{"compound": "Pb3Ru4O13", "space_group": "Pmma", "method": "DFT-r2SCAN", "magnetic moment [μB per formula unit]": 0.00}
{"compound": "FeAg2Cu", "space_group": "P4/mmm", "method": "DFT-r2SCAN", "remark": "another spin order may be lower", "magnetic moment [μB per formula unit]": 3.06}
{"compound": "Ag2Sn2Te3", "space_group": "R-3m", "method": "r2SCAN+rVV10", "magnetic moment [μB per formula unit]": 0.00}
{"compound": "W2O5", "space_group": "Cmmm", "method": "r2SCANh", "remark": "the magnetic order is undecided", "magnetic moment [μB per formula unit]": 0.00}
{"compound": "L11 CuNi", "space_group": "R-3m", "method": "PBEsol+SOC", "remark": "doubtful", "magnetic moment [μB per formula unit]": 0.00}
{"compound": "BiAl(BO3)2", "space_group": "C2", "method": "r2SCAN0", "magnetic moment [μB per formula unit]": 0.00}
{"compound": "UOS", "space_group": "P4/nmm", "method": "OFR2", "remark": "other calculations of this phase find no net moment", "magnetic moment [μB per formula unit]": 1.93}
{"compound": "MnNiPbBi", "space_group": "P3m1", "method": "r2SCAN+rVV10", "magnetic moment [μB per formula unit]": 0.00}
{"compound": "MgNiGe", "space_group": "Cmcm", "method": "DFT-r2SCAN", "magnetic moment [μB per formula unit]": 0.00}
{"compound": "TaMnIrNi", "space_group": "Pmmm", "method": "DFT-HSE06", "remark": "another spin order may be lower", "magnetic moment [μB per formula unit]": 2.86}
{"compound": "MoFe2Pt", "space_group": "I-4m2", "method": "DFT-r2SCAN", "remark": "doubtful", "magnetic moment [μB per formula unit]": 3.90}
{"compound": "thallium(I) hexafluoroarsenate", "space_group": "R-3m", "method": "DFT-r2SCAN", "magnetic moment [μB per formula unit]": 0.00}
{"compound": "Ca3Al2As4", "space_group": "C2/c", "method": "r2SCAN+rVV10", "magnetic moment [μB per formula unit]": 0.00}
{"compound": "Ba6Sr", "space_group": "R-3m", "method": "DFT-r2SCAN", "magnetic moment [μB per formula unit]": 0.00}
{"compound": "Mn4BAs2", "space_group": "I4/mcm", "method": "DFT-r2SCAN", "magnetic moment [μB per formula unit]": 12.20}
{"compound": "PtRh4Au4", "space_group": "I4/mmm", "method": "DFT-HSE06", "remark": "another spin order may be lower", "magnetic moment [μB per formula unit]": 5.89}